Calculated properties

RhS₂Br₁₂ (R3̄m)
functional: r2SCAN+rVV10
width of the energy range where the principal components of Re ε differ in sign: 0.00 eV
⟨ε2^inter⟩ (800–2500 nm): 2.1

SrCu₂Al intermetallic (R3m)
functional: r2SCAN
electric field gradient (EFG) Vzz at strontium nuclei: -7.47 ×10²¹ V/m²
strontium electric field gradient (EFG) asymmetry parameter: 0.00
absolute value of eQV_zz/h at the strontium nucleus: 55.1 MHz
highest Sr NQR frequency: 9.19 MHz
electric field gradient (EFG) Vzz at aluminum nuclei: 2.46 ×10²¹ V/m²
aluminum electric field gradient (EFG) asymmetry parameter: 0.00

Ba8Y4CuW3O24 (I4/mmm)
functional: HSE06
clamped-ion dielectric permittivity ε(∞): 4.24
RI: 2.06
birefringence Δn: 0.017
reflectance in the transparent region below the gap: 0.120
electronic part of the polarisability (αel): 74.2 Å³ per formula unit

β-Al0.75Ga1.25O3/β-AlGaO3 on β-Al0.5Ga1.5O3(001)
functional: a dielectric-dependent hybrid + SOC
Ec(β-AlGaO₃) - Ec(β-Al₀.₇₅Ga₁.₂₅O₃): 0.272 eV
calculated bandgap of β-Al₀.₇₅Ga₁.₂₅O₃: 5.868 eV
calculated bandgap of β-AlGaO₃: 6.190 eV

NaInBi intermetallic (P1)
functional: LDA
V/N: 30.2 Å3/atom

WNiRh₂ intermetallic (Pmmn)
functional: r2SCAN
CIE L*: 82
CIE a*: 1
b*: -3
C* value in CIELAB color space: 3

hexagonal Pd₂Si(101̄0)/orthorhombic BaB₂Se₆(001) interface
functional: r2SCAN+rVV10
shortest nearest-neighbour distance across the interface: 2.46 angstrom
interface dipole Δ: 0.0556 eV

Bi3TeS2 (P-3m1)
functional: vdW-DF-cx
crystal density: 7.78 g/cm3
formation energy ΔEcp relative to the most competing phases: 32 meV per atom
electronic DOS g(EF): 0.06 per eV per atom